Simulation summary

## SrSn₄Te₆ (P1)
r2SCAN + spin-orbit coupling results
band gap E_g including spin-orbit coupling (r2SCAN): 0.17 eV

## CuBe₂BSe₄ (I4̄2m)
a fit to the RPA's screening (on r2SCAN's bands) results
inverse range of the dielectric screening: 1.30 Å⁻¹

## TiPt₅Ga (P4/mmm)
PBEsol + spin-orbit coupling results
median phonon energy weighted by contribution to the resistivity at 77 K: 12 meV

## AuCu3-type TmIn₃, (111) face
RPBE results
ΔE_H (RPBE): 0.15 eV
DFT-RPBE OH adsorption energy: -1.08 eV
difference in adsorption energy (H minus OH) calculated with the RPBE functional: 1.23 eV

## CaLaAg (P6̄2m)
r²SCAN results
mean Bader atomic volume of calcium: 17.0 Å³
mean Bader atomic volume of lanthanum: 35.0 Å³
mean Bader atomic volume of silver: 41.6 Å³

## Y3CoAl3Si2 (P31m)
vdW-DF-cx results
DOS near E_F (about ±0.4 eV): 0.359 states/eV per atom

## ordered GaP₀.₇₅Sb₀.₂₅ (Amm2)
optPBE-vdW results
V/N: 23.3 A^3/atom

## NiPdB (P2₁/m)
r²SCAN results
resistivity × MFP, worst axis: 14.2 ×10⁻¹⁶ Ω m²

## CsTl₂InF₆ (R3̄m)
r²SCAN results
principal EFG component V_zz at the Cs site: -16.1 ×10²¹ V/m²
Cs quadrupolar asymmetry parameter η_Q: 0.00
magnitude of the Cs quadrupole coupling constant: 1.34 MHz
max. NQR freq. (Cs): 0.286 MHz
principal EFG component V_zz at the Tl site: -6.48 ×10²¹ V/m²
Tl quadrupolar asymmetry parameter η_Q: 0.00

## La₂Pd₃AgZn₄ (P4̄m2)
r²SCAN results
CIE L*: 80
color coordinate a*: -2
colour coordinate b*: 5
CIELAB chroma C*: 6

## SbAsTe3 (Pnma)
r2SCAN+rVV10 results
K/μ: 1.76
speed of sound (longitudinal): 2.70 km s⁻¹
sound velocity v_T (shear mode): 1.53 km s⁻¹
mean sound velocity v_m: 1.71 km s⁻¹
Debye temperature θ_D: 161 K
lower limit of lattice thermal conductivity: 0.32 W/m-K

## NaPuBr₄ (C2/m)
r2SCAN+rVV10 results
DOS effective mass m_d* of the conduction band: 26 m0
300 K effective density of conduction-band states N_C: 3.3e+21 cm⁻³
splitting between the lowest CB and the next like-spin CB: 0.21 eV
hole DOS effective mass: 28 m0
valence band effective density of states N_v at 300 K: 3.8e+21 cm⁻³
energy offset ΔE to the next same-spin valence band: 0.10 eV

## Mg2SiO4 (P-3m1), interstitial Si
r2SCAN with HSE06 band edges results
remark: further charges may be stable
ZPL for capture of a valence-band hole (initial charge state +1): 4.65 eV
lattice reorganization energy λ (h⁺ capture, initial q = +1): 2.47 eV
PL peak position for radiative hole capture by the +1 charge state: 2.18 eV
emission linewidth at 300 K for hole capture by the +1 charge state: 0.93 eV

## Tl₂Cr₂GeS₆ (C2/m)
r2SCAN shifted to the HSE06 gap results
principal index of refraction at λ = 589 nm with vibration direction 24° from c: 3.57
refractive index at 589 nm for light polarized at 38° to b: 3.65
refractive index for 589 nm light polarised at an angle of 33° to the a-axis: 3.72

## Sr₂Ag₄InBi₃ (P4̄m2)
r2SCAN+rVV10 results
Bi 6s PDOS per atom integrated over occupied states: 1.8
centre of gravity of the occupied Bi 6s states with respect to the Fermi energy: -11.19 eV
Bi 6p PDOS per atom integrated over occupied states: 4.1
centre of gravity of the occupied Bi 6p states with respect to the Fermi energy: -2.69 eV

## GaAl₅P₅N (P3m1)
MS1 results
V/N: 18.9 A^3/atom

## CaTe₂ (Pa3̄), Se incorporated on the Te sublattice, in the growth environment that most promotes this defect
r2SCAN+rVV10 with HSE06 band edges results
remark: further charges may be stable
formation energy at the VBM for charge state 0: 0.46 eV

## HfZr₂TaN₄ (P2/m)
r²SCAN results
computed band gap with SOC: 0.00 eV

## ordered CuInTe₀.₅S₁.₅ (C2)
r²SCAN results
CBM effective mass: 0.09 m0

## BaAg₂Sn₂ (P4/nmm)
r²SCAN results
Ba 5p PDOS per atom integrated over occupied states: 6.0
centre of gravity of the occupied Ba 5p states with respect to the Fermi energy: -13.65 eV
Ag 4d PDOS per atom integrated over occupied states: 9.8
centre of gravity of the occupied Ag 4d states with respect to the Fermi energy: -4.98 eV
Sn 5s PDOS per atom integrated over occupied states: 1.7
centre of gravity of the occupied Sn 5s states with respect to the Fermi energy: -7.14 eV

## Th₇Te₁₂ (P6̄)
r2SCAN+rVV10 results
log-log slope of magnetic moment versus volume: 1.09
bulk modulus −V(∂P/∂V): 75.0 GPa

## AgMn2(PO4)2 (P-1)
r2SCAN+U results
computed minimum direct energy gap: 0.65 eV

## VFe₄Rh (Cmmm)
r²SCAN results
unscreened Drude plasma energy: 5.17 eV
unscreened plasma energy (minimum over polarisation directions): 4.45 eV
solar-weighted absorptance of an optically thick sample: 41 %
daylight transmission at 10 nm thickness: 17 %
energy width ΔE of the hyperbolic window: 0.00 eV
average interband contribution to Im(ε) in the 800–2500 nm range: 25

## MoPt4 (I4/m)
r²SCAN results
stiffness coefficient c16: -35.2 GPa

## CaP2S6 (C2/c), at 600 K
r²SCAN results
grain-interior phonon thermal conductivity parallel to a at 100 nm grain size: 0.56 W/m-K
single-grain lattice thermal conductivity κ_l (b axis, 100 nm grain): 0.55 W/m-K
intragranular κ_lat along the c axis (grain size 100 nm): 0.98 W/m-K

## CuNiCo₄Se₈ (F4̄3m)
r²SCAN results
principal EFG component V_zz at the Cu site: 0.00 ×10²¹ V/m²
principal EFG component V_zz at the Ni site: 0.00 ×10²¹ V/m²
principal EFG component V_zz at the Co site: -2.41 ×10²¹ V/m²
Co quadrupolar asymmetry parameter η_Q: 0.00
magnitude of the Co quadrupole coupling constant: 24.5 MHz
max. NQR freq. (Co): 5.25 MHz

## VAg₃Au₁₂ (P4/mmm)
r²SCAN results
NN Au–Au separation: 2.86 Å
nearest-neighbour bond length d(V–Au): 2.86 Å
nearest-neighbour bond length d(Ag–Au): 2.91 Å

## ordered ScHf₀.₅Zr₀.₅ (R3m)
r²SCAN results
principal EFG component V_zz at the Hf site: 13.3 ×10²¹ V/m²
Hf quadrupolar asymmetry parameter η_Q: 0.00
magnitude of the Hf quadrupole coupling constant: 1085 MHz
max. NQR freq. (Hf): 233 MHz
principal EFG component V_zz at the Zr site: 4.53 ×10²¹ V/m²
Zr quadrupolar asymmetry parameter η_Q: 0.00

## ordered Ba₀.₂₅Sr₀.₅Ca₀.₂₅Hf₀.₅Ti₀.₅O₃ (R3m)
r2SCAN+rVV10 results
hole eff. mass (directional harmonic avg.): 1.345 m0

## TiHg (P4/mmm)
r²SCAN results
bulk modulus: 113 GPa

## Al₄N₃P (Amm2)
r²SCAN results
formation energy from the elements: -1.12 eV per atom

## a-Ga₀.₈Al₀.₂O₁.₅ gate dielectric on GaN
r2SCAN with hybrid band edges results
remark: a learned potential made the glass
valence-edge offset (barrier for holes): 1.264 eV